{"compound": "NiCuAu", "space_group": "C2/m", "method": "r²SCAN", "magnetic moment [μB/formula unit]": 0.00}
{"compound": "Sc2ReC2N", "space_group": "P63/mmc", "method": "r²SCAN", "total magnetic moment per formula unit [μB]": 0.00}
{"compound": "AgMg4Ti5O16", "space_group": "P1", "method": "r²SCAN", "total spin moment per formula unit [μB]": 0.00}
{"compound": "TiV2CN2", "space_group": "P-6m2", "method": "PBEsol", "remark": "another spin order may be lower", "total magnetic moment [μB per formula unit]": 1.02}
{"compound": "ScPtSn", "space_group": "Pnma", "method": "r²SCAN", "magnetic moment per formula unit [μB]": 0.00}
{"compound": "Li2CeMnCl8", "space_group": "P2/m", "method": "r2SCAN+U+rVV10", "net magnetic moment per f.u. [Bohr magnetons]": 5.00}
{"compound": "LaMgIr", "space_group": "P-62m", "method": "r²SCAN", "magnetic moment [μB per formula unit]": 0.00}
{"compound": "Ar2AgVF6", "space_group": "Fm-3m", "method": "r²SCAN", "magnetic moment [μB/formula unit]": 0.00}
{"compound": "CaBiO2Br", "space_group": "I4mm", "method": "r²SCAN", "net magnetic moment [μB per formula unit]": 0.00}
{"compound": "Ti2CuH3", "space_group": "I4/mmm", "method": "r²SCAN", "remark": "the magnetic order is undecided", "total spin moment per formula unit [μB]": 0.00}
{"compound": "Ag2FeGeSe4", "space_group": "Pmn21", "method": "r²SCAN", "total spin moment [μB/formula unit]": 0.00}
{"compound": "K3Au4", "space_group": "R-3m", "method": "r²SCAN", "net magnetic moment per f.u. [Bohr magnetons]": 0.00}